## Ca2Mg2AsS2Cl in Imm2, on the lattice of Ca2Mg2AsSe2Cl
HSE03 results
calculated smallest direct gap: 2.347 eV

## ordered Mg0.2Zn0.8Se in #156
DFT-HSE06 results
calculated direct band gap: 2.45 eV
D_calc: 4.75 g cm⁻³
energy relative to competing phases: 11 meV per atom

## TiV2W in #123
DFT-r2SCAN results
magnitude of C_Q(V): 4.17 MHz
highest nuclear quadrupole resonance frequency of vanadium: 0.818 MHz
principal EFG component V_zz at the W site: -0.52 ×10²¹ V/m²
asymmetry parameter η of the W EFG tensor: 0.00

## Ag9GaS6 in #1
DFT-r2SCAN results
electron effective mass for density of states calculations: 0.12 m0
effective density of states for electrons at T = 300 K: 1e+18 cm⁻³
energy distance from the lowest conduction band to the next: 2.36 eV
m_h*: 1.3 m0
hole DOS mass m_dh: 2.1 m0
hole effective density of states (Nv) at 300 K: 7.7e+19 cm⁻³

## LiRaRhF6 in #149
DFT-r2SCAN results
energy above the hull (EAH): 0.0 meV per atom
cohesive energy of the solid: 4.42 eV per atom
D_calc: 5.22 g cm⁻³
E_form (SOC): -2.897 eV per atom

## NiAs-type magnesium telluride in #194, +1% [1-100] uniaxial strain
SCAN0 results
calculated band gap: 2.4 eV
measured: unstrained MgTe (phase not stated): band gap 3.5 eV (approximate)

## kesterite Cu2ZnSiTe4, temperature: 300
DFT-r2SCAN results
c-axis lattice thermal conductivity at 300 K from the Boltzmann transport equation with r2SCAN: 7.83 W m-1 K-1

## C26H30N4O9 in #5
r²SCAN+rVV10 results
number of 2p electrons per carbon atom in filled states: 2.8
occupied C 2p band centre relative to the VBM: -4.62 eV
number of 1s electrons per hydrogen atom in filled states: 0.7
occupied H 1s band centre relative to the VBM: -5.07 eV
number of 2p electrons per oxygen atom in filled states: 4.5
occupied O 2p band centre relative to the VBM: -3.01 eV

## (100) TiFeRhAl surface in #216, top layer FeRh, then TiAl, from the bulk band edges
DFT-HSE06 results
valence band maximum below the vacuum level: 4.1 eV

## SrPdSi in #14
DFT-r2SCAN results
magnitude of C_Q(Pd): 176 MHz
highest nuclear quadrupole resonance frequency of palladium: 51.2 MHz
principal EFG component V_zz at the Si site: -3.29 ×10²¹ V/m²
asymmetry parameter η of the Si EFG tensor: 0.93

## (100) V5Mo surface in #65, 8.5 Å thick layer
DFT-r2SCAN results
calculated band gap: 0.0 eV

## Sn2Ta2O7 in #15
DFT-HSE06 results
calculated direct band gap: 2.29 eV

## rock-salt potassium chloride
r²SCAN and r²SCAN+rVV10 results
ε(0): 4
measured: static permittivity 4.84 (NaCl type)

## amorphous Y2O3, N on O's site, mean over sites
DFT-HSE06 results
remark: this method missed its lab check; a learned potential made the glass
E_t − E_V, vertical transition 0 → +1: 0.22 eV
E_CBM − ε_vert(0→+1): 4.97 eV
E_t − E_V, vertical transition 0 → -1: 3.40 eV
E_CBM − ε_vert(0→-1): 1.80 eV
E_t − E_V, vertical transition -1 → 0: 0.95 eV
E_CBM − ε_vert(-1→0): 4.24 eV

## BeMg2SeTe2 in #44, ε_biax = +2.4% in the (010) plane, all other strains zero
DFT-HSE06 results
average nearest-neighbor distance: 2.507 Å
minimum first-shell distance around Te: 2.458 Å
first-shell Te bond distance (max.): 2.458 Å

## Ca2SiF8 in C2/m, on the lattice of Sr2SiF8
HSE06+BSE results
binding energy of the first direct exciton: 1.710 eV
BSE refractive index at 589 nm: 1.488

## β-Si3N4 in P63/m, +1% uniaxial strain along [0001]
DD-r²SCANH results
calculated band gap: 6.7 eV
measured: unstrained Si3N4 (amorphous): band gap 5.0 eV (stoichiometric)

## CdSiAsP in #9, As-on-Si antisite
r²SCAN with HSE06 band edges results
emission FWHM at 300 K for hole capture in charge state 0: 0.23 eV

## Zr2Cu2In in #136, neutral In vacancy, In-rich regime
DFT-r2SCAN results
remark: ends as Cu on In's site beside a vacancy of Cu
formation energy: 2.7 eV

## ordered Hg0.25Zn0.75S in #31, Bi-for-S substitution (site 2 of 3), 1 in every 16 substituted
r²SCAN+D3(BJ)-ATM results
total spin magnetic moment of the cell: 1 μB
maximum spin magnetic moment on a single atom: 0.239 μB

## Sr5In2Ge in #140
DFT-r2SCAN results
electron count per formula unit in the interstitial region: 0.02

## P63/mmc ScAl3C3(0001) on Pn-3m Cu2O(111)
r²SCAN+rVV10 results
work of separation: 2.86 J m-2
shortest interatomic distance across the interface: 1.93 Å

## BaDy2PdO5 in #127, Pd vacancy
DD-RSH-CAM results
remark: 4f levels left out
trap level E_t − E_v (0/2-): 1.55 eV
trap depth E_c − E_t (0/2-): 3.58 eV

## Ga2Al5Bi7 in #160, at the lattice parameters of Ga2Al5Sb7
DFT-r2SCAN results
average nearest-neighbor distance: 2.670 Å
average nearest-neighbor distance at the 4-coordinate Bi site: 2.672 Å